Simulation summary

When monoclinic AgHg2InSe4 [Cm] is calculated with r2SCAN+rVV10, the mass density is 6.93 g cm⁻³, the E_compound − E_competing phases is 29 meV/atom, the cohesive energy is 2.61 eV per atom and the density of states at the Fermi level is 0.01 per eV per atom.
When amorphous ZrO2–Al2O3–Sc2O3 (70.1 mol% ZrO2, 14.9 mol% Al2O3, 14.9 mol% Sc2O3) is calculated with r2SCAN+rVV10 (remark: a learned potential made the glass), the ρ is 4.78 g cm⁻³.
When Cu16CdGa15Se16S15At [P1] is calculated with GGA-PBEsol, the mass density is 5.28 g cm⁻³ and the E_compound − E_competing phases is 28 meV/atom.
We ran r2SCAN+U+rVV10 on monoclinic Br8CuMn3 [C2/m] and found that its mass density is 4.59 g cm⁻³.